DFT results

Calculations on TaVO4 [Cmmm] with PBEsol yield a cell volume of 130.8 Å³ and a number of formula units Z of 2. Calculations on Pt2NbAl intermetallic [P63/mmc, no. 194] with r²SCAN yield a cell volume (8 atoms) of 130.2 Å³ and a volume per atom of 16.28 Å³. Calculations on Cs3LuAs2 (cesium lutetium arsenide) [Pccm, no. 49] with r2SCAN+rVV10 yield a cell volume (12 atoms) of 496.1 Å³. Calculations on LiMnCl3 (lithium manganese chloride) [R-3, no. 148] with PBEsol yield a cell volume (hexagonal axes) of 592.9 Å³ and a number of formula units Z of 6.